Calculated properties

indium gallium aluminum phosphide (In$_5$GaAl$_4$P$_{10}$) (space group #6) | DFT (PBEsol) | volume of the conventional unit cell 455.8 Å³ | number of atoms in the cell 20
ZrTiPd$_2$Cu$_2$In$_2$ (space group #115) | AM05 | volume of the conventional unit cell 128.7 Å³ | number of atoms in the cell 8